Simulation summary

Task: estimate the DFT-r2SCAN result for the Mössbauer hyperfine parameters of 197Au in AuRh2Se4 in Fd-3m, cubic.
Answer: Au Mössbauer ΔEQ 0.00 mm/s

Task: estimate the DFT-r2SCAN result for the Mössbauer hyperfine parameters of 197Au in ScMgCuAu in F-43m, cubic.
Answer: Au Mössbauer ΔEQ 0.00 mm/s

Task: estimate the DFT-r2SCAN result for the Mössbauer hyperfine parameters of 197Au in AuIn7 in Fm-3m, cubic.
Answer: Au Mössbauer ΔEQ 0.00 mm/s

Task: estimate the DFT-r2SCAN result for the Mössbauer hyperfine parameters of 197Au in Y2RuAu in Fm-3m, cubic.
Answer: Au Mössbauer ΔEQ 0.00 mm/s